Calculated properties

r²SCAN predicts that β-Mn3Al9Si has a relative volume increase due to zero-point motion of 0.75 % of volume, an equilibrium volume at room temperature of 14.47 Å³/atom, a density at room temperature of 3.85 g/cm^3, a static bulk modulus B0 of 118 GPa, a bulk modulus (0 K) of 114 GPa and a bulk modulus (300 K) of 112 GPa.

In experiments on Ti2InN (P63/mmc), the density is 6.54 g/cm³ (theoretical density from lattice parameters). r²SCAN gives Ti2InN MAX phase a relative volume increase due to zero-point motion of 0.62 % of volume, an equilibrium volume at room temperature of 14.46 Å³/atom, a density at room temperature of 6.45 g/cm^3, a static bulk modulus B0 of 149 GPa, a bulk modulus (0 K) of 144 GPa and a bulk modulus (300 K) of 140 GPa.